* HfMoC [No. 160]: r²SCAN unit-cell volume (hexagonal axes, Z = 3) 127.6 Å³
* Ag<sub>2</sub>Cu<sub>3</sub> [No. 166]: EAM (force field) unit cell volume (hexagonal axes, Z = 3) 215.7 Å³, volume per atom 14.38 Å³
* delafossite CuGaO<sub>2</sub> [No. 166]: DFT-LDA cell volume V (hexagonal axes) 127.3 Å³, number of atoms in the cell 12
* CaZn<sub>2</sub>N<sub>2</sub> [No. 164]: r2SCAN-L unit cell volume (Z = 1) 61.55 Å³, volume per atom 12.31 Å³
* SnIF [No. 129]: MS2 unit cell volume (6 atoms) 161.3 Å³
* TiHCl<sub>2</sub> [No. 15]: r2SCAN+U+rVV10 unit cell volume 309.1 Å³, number of atoms in the cell 16, volume per atom 19.32 Å³
* V<sub>3</sub>Cr<sub>2</sub>Al [No. 123]: HSE volume of the unit cell 76.05 Å³, number of formula units Z 1
* GeSc2Se2Te2 [I-4m2]: GGA-PBE unit cell volume 370.3 Å³, number of formula units Z 2, volume per atom 26.45 Å³
* Mn<sub>2</sub>CoGa [No. 44]: r²SCAN unit cell volume (Z = 2) 104.8 Å³
* Y<sub>2</sub>Ni<sub>4</sub>In<sub>3</sub> [No. 164]: vdW-DF3-opt1 unit-cell volume (Z = 1) 156.5 Å³
* Pb<sub>2</sub>Sn<sub>2</sub>MgCdS<sub>6</sub> [No. 5]: PET-OMAD-S (machine-learned potential) unit cell volume (24 atoms) 545.1 Å³
* Ta<sub>2</sub>RuIrO<sub>8</sub> [No. 65]: SevenNet-0 (machine-learned potential) unit cell volume (24 atoms) 275.5 Å³, volume per atom 11.48 Å³
* Ta<sub>4</sub>V<sub>3</sub>CrFe<sub>4</sub> [No. 10]: r²SCAN cell volume 161.6 Å³, number of formula units Z 1
* Y<sub>6</sub>C<sub>3</sub>Br<sub>4</sub>Cl<sub>2</sub> [No. 2]: HSE06+D3 cell volume V (15 atoms) 351.4 Å³
* NaYLuF<sub>7</sub> [No. 38]: GGA-PBEsol unit cell volume 325.0 Å³, number of formula units Z 2
* NiIn4 [I4/mmm]: GGA-PBEsol cell volume V 210.9 Å³, number of formula units Z 2